First-principles data

We ran PBEsol+DMFT on Sr2Ca2Ru4SiGe3 in I4mm (+2.4% biaxial strain in the (001) plane) and found that its Sommerfeld coefficient γ is 10.60 mJ/(mol K²).
We ran r2SCAN on HfZrON2 in No. 107 and found that its isochoric heat capacity C_V at T = 50 K is 16.0 J/(mol K), its isochoric heat capacity C_V at T = 100 K is 41.0 J/(mol K), its isochoric heat capacity C_V at T = 200 K is 74.5 J/(mol K), its isochoric heat capacity C_V at T = 298 K is 93.0 J/(mol K), its isochoric heat capacity C_V at T = 600 K is 114.5 J/(mol K) and its isochoric heat capacity C_V at T = 1000 K is 120.5 J/(mol K).
When La2NiPd4Sb3 in P-4m2 is calculated with r2SCAN, the distance to the convex hull is 73 meV/atom, the atomisation energy per atom is 4.49 eV per atom, the total density of states (TDOS) at E_F is 0.57 per eV per atom, the Sommerfeld parameter γ from the bare DOS at E_F is 13.4 mJ/(mol K²), the theoretical density is 8.67 g/cm^3 and the formation energy with SOC is -0.833 eV per atom.
We ran r2SCAN on YCo2Zn10 in No. 69 and found that its distance to the convex hull is 30 meV/atom, its atomisation energy per atom is 2.37 eV per atom, its total density of states (TDOS) at E_F is 0.32 per eV per atom, its Sommerfeld parameter γ from the bare DOS at E_F is 9.8 mJ/(mol K²) and its theoretical density is 7.57 g/cm^3.
When Co2Pt3 in No. 12 (on the lattice of Co2Ni3) is calculated with PBEsol+DMFT, the Sommerfeld coefficient γ is 27.565 mJ/(mol K²).
We ran PBEsol+DMFT on LaNiPdAs2 in No. 119 (+0.5% biaxial strain in the (110) plane) and found that its Sommerfeld coefficient γ is 4.955 mJ/(mol K²).
We ran r2SCAN on MgPd3Sn3 in No. 148 and found that its distance to the convex hull is 45 meV/atom, its atomisation energy per atom is 3.89 eV per atom, its total density of states (TDOS) at E_F is 0.25 per eV per atom, its Sommerfeld parameter γ from the bare DOS at E_F is 4.20 mJ/(mol K²), its theoretical density is 8.05 g/cm^3 and its formation energy with SOC is -0.489 eV per atom.
We ran r2SCAN on Mg4TiZn5 in P4/mmm and found that its distance to the convex hull is 63 meV/atom, its atomisation energy per atom is 1.99 eV per atom, its total density of states (TDOS) at E_F is 0.38 per eV per atom, its Sommerfeld parameter γ from the bare DOS at E_F is 8.9 mJ/(mol K²) and its theoretical density is 4.66 g/cm^3.
When Ti3NiPt2 in No. 65 is calculated with r2SCAN, the distance to the convex hull is 47 meV/atom, the atomisation energy per atom is 5.79 eV per atom, the total density of states (TDOS) at E_F is 0.67 per eV per atom, the Sommerfeld parameter γ from the bare DOS at E_F is 9.54 mJ/(mol K²), the theoretical density is 11.17 g/cm^3 and the formation energy with SOC is -0.773 eV per atom.
When C6H14N4 in No. 15 is calculated with r²SCAN+rVV10, the isochoric heat capacity C_V at T = 50 K is 50 J/(mol K), the isochoric heat capacity C_V at T = 100 K is 101 J/(mol K), the isochoric heat capacity C_V at T = 200 K is 158 J/(mol K), the isochoric heat capacity C_V at T = 298 K is 204 J/(mol K), the isochoric heat capacity C_V at T = 600 K is 334 J/(mol K) and the isochoric heat capacity C_V at T = 1000 K is 439 J/(mol K).
We ran r2SCAN on Y4SiSe3 in No. 139 and found that its distance to the convex hull is 0.0 meV/atom, its atomisation energy per atom is 5.43 eV per atom, its total density of states (TDOS) at E_F is 0.34 per eV per atom, its Sommerfeld parameter γ from the bare DOS at E_F is 6.32 mJ/(mol K²) and its theoretical density is 5.30 g/cm^3.
We ran r2SCAN on Pd3Au4Zn4 in No. 71 and found that its distance to the convex hull is 26 meV/atom, its atomisation energy per atom is 3.25 eV per atom, its total density of states (TDOS) at E_F is 0.27 per eV per atom, its Sommerfeld parameter γ from the bare DOS at E_F is 6.9 mJ/(mol K²), its theoretical density is 13.52 g/cm^3 and its formation energy with SOC is -0.358 eV per atom.